DFT results

formula, symmetry, method, result
GaLi2ScTe4, #82, GGA-PBEsol, cell volume V (16 atoms) 497.9 Å³
CoSe2Ti3Zr3, #189, r2SCAN+rVV10, cell volume V 154.1 Å³; number of atoms in the cell 9
In2GaP2Sb, Imm2, PET-OMat-S (machine-learned potential), cell volume V (Z = 2) 328.9 Å³
O5Ru2, #12, PET-OMat-S (machine-learned potential), cell volume V 181.6 Å³; number of atoms in the cell 14
Hg2Pb3S4Te, #44, PET-OMat-S (machine-learned potential), cell volume V 688.7 Å³; number of formula units Z 2
Ta2AlB6, P6/mmm, r²SCAN, cell volume V 79.83 Å³; number of formula units Z 1
AlAs2In4Sb3, #8, r²SCAN, cell volume V 621.8 Å³; number of atoms in the cell 20
Ba9In3O2, #164, r²SCAN, cell volume V 521.6 Å³; number of atoms in the cell 14